Computed values

When Ag2CdTiS2Se2 (space group No. 42) is calculated with PBEsol, the formation energy is -0.57 eV/atom.
When BeHgGe2As4 (space group No. 121) is calculated with r2SCAN, the density is 6.08 g/cm³, the energy above competing phases is 67 meV/atom, the cohesive energy is 3.02 eV/atom and the states at Fermi level is 0.03 per eV per atom.
When In2AlSb3 (100) (space group No. 119) (top layer In2AlSb3, then In2AlSb3, from the bulk band edges) is calculated with r2SCAN+rVV10, the surface electron affinity is 4.11 eV.
We ran r2SCAN on PtVB5P6O26 (space group No. 30) and found that its formation energy is -2.34 eV/atom.
When Na(H2SO4)3(HSO4) (space group P1) is calculated with r2SCAN+rVV10, the mean Bader charge (Na) is 0.91 e, the mean Bader charge (H) is 0.68 e, the mean Bader charge (S) is 4.06 e and the mean Bader charge (O) is -1.37 e.
We ran optB86b-vdW on tetradymite-type Bi2Te2Se (uniaxial strain ∥ [1-100]: -3%) and found that its volume is 32.3 Å³/atom.
When Ti4GeBCP (space group No. 187) ((2,2) superlattice) is calculated with LDA (remark: doubtful: it includes the strain energy of another functional's geometry), the formation energy is -0.85 eV/atom.
When Rb3CaMn2Cl9 (space group No. 164) is calculated with r2SCAN+U+rVV10, the mean electron effective mass is 6.00 m_e.
We ran r2SCAN+rVV10 on Ni(001) on BaSO4(100) and found that its spacing is 2.03 Å.
When electrons in Y(SeO4)F (space group C2/m) is calculated with r2SCAN with spin–orbit coupling, the highest power factor over relaxation time (with a coefficient of at least 100 microvolt per K, 300 K) is 8.4 ×10¹⁰ W/(m K² s).
We ran r2SCAN+rVV10 with HSE06 band edges on I41/amd Mo2N(001) on Ia-3 Sc2O3(100) (remark: this method failed a lab check: a barrier's change between two metals on one substrate) and found that its electron barrier is 1.63 eV and its hole barrier is 4.06 eV.
We ran the learned potential PET-MAD, at its own relaxed structure and not DFT's on Y3AlSb4 (space group No. 31) and found that its volume in a learned potential, at its own relaxed structure is 29.92 Å³ per atom, its formation energy in a learned potential, at its own relaxed structures is -1.091 eV per atom and its energy above rivals in a learned potential, at its own relaxed structures is 28 meV per atom.
We ran RPA+ on HSE06's orbitals on Ar migration by the interstitial mechanism in Ga2O3 (β-phase, charge 0) (remark: this method missed its lab check) and found that its migration barrier (along [0 1 0]) is 0.33 eV.
When SrLaPd2 (space group No. 11) is calculated with r2SCAN, the states at the Fermi level per eV per atom of its element (Sr 4d) is 0.52, the states at the Fermi level per eV per atom of its element (La 5d) is 0.94, the states at the Fermi level per eV per atom of its element (La 4f) is 0.074 and the states at the Fermi level per eV per atom of its element (Pd 4d) is 0.11.
When AuInGeSe3 (space group Cmcm) is calculated with r2SCAN (remark: has imaginary modes; without LO-TO splitting), the highest zone-center phonon frequency is 224 cm-1.
When Li2BaSbP (space group No. 107) is calculated with MS-PBEl, the formation energy is -0.83 eV/atom.
We ran revTPSS on Ho3Co4Ga4 (space group No. 217) and found that its volume is 16.7 Å³/atom.
We ran LDA on KGaSi (space group No. 194) and found that its volume is 25.5 Å³/atom.
We ran LDA on Ca6ZnGa (100) (space group No. 139) (film thickness 13.1 Å) and found that its work function is 2.88 eV.
When Ba2ScInS5 (space group No. 36) (at a temperature of 600 K) is calculated with r2SCAN+rVV10, the lattice thermal conductivity (a) is 1.7 W/(m K), the lattice thermal conductivity (b) is 0.74 W/(m K) and the lattice thermal conductivity (c) is 0.98 W/(m K).
When Ba2ErSbO6 (space group No. 225) is calculated with r2SCAN, the bulk over shear modulus is 1.62, the longitudinal sound speed is 6.06 km/s, the transverse sound speed is 3.52 km/s, the mean sound speed is 3.91 km/s, the Debye temperature is 474 K and the minimum lattice thermal conductivity is 1.2 W/(m K).
We ran r2SCAN on a neutral gallium-on-germanium antisite (Ga_Ge) in CaRh3GaGe (space group No. 187) (36-atom cell, μi = μi(pure element)) and found that its formation energy is 0.16 eV.
We ran r2SCAN on Pb4ZnTiNb2O12 (space group No. 6) and found that its energy above hull is 32 meV/atom, its cohesive energy is 5.43 eV/atom, its density is 8.07 g/cm³ and its formation energy with spin-orbit coupling is -2.150 eV/atom.
When Ti8PbGe3 (space group No. 44) (at 7.5 GPa) is calculated with PET-MAD-S 1.6 (machine-learned potential), the volume is 15.7 Å³/atom.